The (110) surface of Co2TaGa in Fm-3m (slab: large) was studied in r²SCAN, where its DFT-r2SCAN adsorption energy of atomic oxygen equals -1.98 eV.